crystal; space group; method; result
Hg2STe; P3m1, No. 156; PET-OMat-S (machine-learned potential); "conventional cell volume (4 atoms) 127.7 Å³; volume per atom 31.91 Å³"
NiIn2; I4/mcm, No. 140; PBE; "volume of the conventional unit cell 229.1 Å³; number of formula units Z 4"
Fe4Co6NiPd5; P-1, No. 2; MACE-MPA-0 (machine-learned potential); "unit cell volume 206.5 Å³; number of formula units Z 1"
B1 cesium chloride; -; WC; volume of the conventional unit cell (8 atoms) 329.8 Å³
Pd4Te; Fdd2, No. 43; PET-OMAD-S (machine-learned potential); cell volume V (Z = 8) 645.8 Å³
NbCoCu; Imma, No. 74; PBEsol; unit cell volume (Z = 4) 153.0 Å³
Ca2CdAsBi; Cmc21, No. 36; r2SCAN; "conventional cell volume (20 atoms) 561.7 Å³; volume per atom 28.09 Å³"
Sc2CF2; P21/m, No. 11; r²SCAN+rVV10; "unit cell volume 122.5 Å³; number of atoms in the cell 10"
Ni2Mn3O8; C2/m, No. 12; r²SCAN+U; "conventional cell volume (26 atoms) 259.7 Å³; volume per atom 9.990 Å³"
KNb2F6; Cc, No. 9; r2SCAN; "conventional cell volume 489.6 Å³; number of formula units Z 4"
aluminum selenide (Al2Se3); P3m1, No. 156; rVV10; "unit cell volume 119.1 Å³; number of atoms in the cell 5"
Rh2Co3; I4/mmm, No. 139; PBEsol; "cell volume V 117.3 Å³; number of atoms in the cell 10"